compound; symmetry; case; theory; remark; result
needle-like strontium hafnium selenide; -; -; r2SCAN+rVV10; -; "average QTAIM atomic volume of Sr 19.0 Å^3; average QTAIM atomic volume of Hf 13.2 Å^3; average QTAIM atomic volume of Se 32.7 Å^3"
Sc2AuIn; P4/mmm; at 1 GPa; PET-OMat-S (machine-learned potential); -; lowest ω_opt(Γ) (< 0 if imaginary) 68.82 cm⁻¹
Y5Ga2; C2/c; -; r2SCAN; -; density of states at the Fermi level 0.44 per eV per atom
Co(BF4)F; C2/c; -; r2SCAN+U; -; "AFM–PM transition temperature TN 6.2 K; mean-field transition temperature TMF 21 K; Curie–Weiss temperature -21 K; width of the magnon spectrum 3.8 meV; maximum magnon propagation speed 2.0 km s⁻¹; minimum magnon velocity v_min 0.43 km s⁻¹"
NbV4Cr5; P4/mmm; -; r2SCAN; -; "d(log moment)/d(log volume) 3.64; hydrostatic bulk modulus 139 GPa"
Sb3Se2; R-3m; -; r2SCAN+rVV10; -; volume 27.7 Å³ per atom
(101) Gd8AgGa7O24 surface; P21/c; -; r2SCAN; -; surface energy γ 1.26 J/m^2
YPtZn2; Cmcm; -; r2SCAN; -; "CIE 1976 lightness 80; a* 1; colour coordinate b* 5; chroma C* 5"
1T-platinum(IV) sulfide; -; F atom occupying a S lattice site (F(S)); r2SCAN+rVV10 with HSE06 band edges; -; "zero-phonon line energy E_ZPL for capture of an electron by the defect with charge +1 0.76 eV; reorganization energy for electron capture by the q = +1 defect 0.08 eV; emission peak energy for radiative electron capture in charge state +1 0.68 eV; 300 K emission peak width (FWHM) for capture of a CBM electron by the +1 charge state 0.15 eV"
BaCu2Si; Cmcm; -; r2SCAN; -; "barium 5d density of states at the Fermi energy per eV per barium atom 0.80; copper 3d density of states at the Fermi energy per eV per copper atom 0.10; silicon 3p density of states at the Fermi energy per eV per silicon atom 0.41"
Na2MnO2; C2/c; -; r2SCAN; -; "AFM–PM transition temperature TN 292 K; mean-field transition temperature TMF 471 K; Curie–Weiss temperature -459 K; width of the magnon spectrum 53 meV; maximum magnon propagation speed 16 km s⁻¹"
(001) orthorhombic osmium diboride surface; -; outermost layer Os, subsurface 2 B; r2SCAN; -; tensile surface stress τ averaged over in-plane directions 1.9 N/m
TaCoCu4; F-43m; -; PET-OMat-S (machine-learned potential); -; formation energy 0.10 eV/atom
Cs2InCl5; P4/mmm; -; r2SCAN+SOC; -; formation energy -1.92 eV/atom
Li2Sr5Cl12; C2/m; -; r2SCAN + SOC; -; "valence-band spin splitting Δv 0.00 meV; VB spin-splitting coefficient α 0.00 eV Å; spin-splitting energy ΔE (CB) 0.00 meV; spin-splitting strength α in the conduction band 0.00 eV Å"
LaAc5P6; C2/m; -; r2SCAN+rVV10; -; "hole mass 4° off [101] 0.43 m0; hole mass transverse to that direction 0.42 m0"
Ti2AgAl; P4/mmm; -; r2SCAN; -; "Re(ε) at 633 nm 0.16; imaginary dielectric function ε2(633 nm) 16"
ordered CdGe0.5Si0.5As2; I-4; at 6 GPa; PBEsol; -; computed energy band gap 0.62 eV
Co4Pd5; I4/mmm; -; EAM (force field); -; lowest ω_opt(Γ) (< 0 if imaginary) 118.0 cm⁻¹
C16H10FNOS; P-1; -; r2SCAN+rVV10; -; "number of 2p electrons per nitrogen atom in filled states 3.5; VBM-referenced center of mass of the occupied N 2p partial DOS -3.16 eV; number of 3p electrons per sulfur atom in filled states 3.7; VBM-referenced center of mass of the occupied S 3p partial DOS -3.68 eV; number of 2p electrons per fluorine atom in filled states 5.3; VBM-referenced center of mass of the occupied F 2p partial DOS -5.79 eV"
ordered Cd0.8Hg0.2Se0.4Te0.6; R3m; at 1 GPa; PBEsol; -; computed energy band gap 0.00 eV
AlB2N3; P3m1; at 10 GPa; PBEsol; -; "lowest ω_opt(Γ) (< 0 if imaginary) 232.2 cm⁻¹; directionally averaged lattice thermal conductivity κL at 300 K 168.5 W m-1 K-1; basal-plane (⊥ c) lattice thermal conductivity at T = 300 K 196.1 W m-1 K-1; lattice thermal conductivity parallel to c (300 K) 113.3 W m-1 K-1; directionally averaged lattice thermal conductivity at 300 K without isotope scattering 184.2 W m-1 K-1"
MgTa2O6; Pbcn; Ta on Mg's site; DD-RSH-CAM; -; "(3-/2-) triple acceptor level above the valence band 6.25 eV; (3-/2-) triple acceptor level below the conduction band 0.88 eV"
MgSc2HfN4; P2/m; conduction electrons; r2SCAN + SOC; The undoped crystal's own electrons and holes change the coefficient by 10 μV/K or more up to 10¹⁸ per cm³ at 300 K, up to 10¹⁹ at 600 K and up to 10²⁰ at 900 K, and the second set's often at heavier doping and lower temperature too. Those values hang on the gap, and on giving electrons and holes the same relaxation time. r2SCAN usually makes a gap too narrow. HSE06 gives these bands a gap of 0.72 eV; maximum PF/τ at 900 K with a Seebeck coefficient of at least 100 μV/K in magnitude 27 ×10¹⁰ W/(m K² s)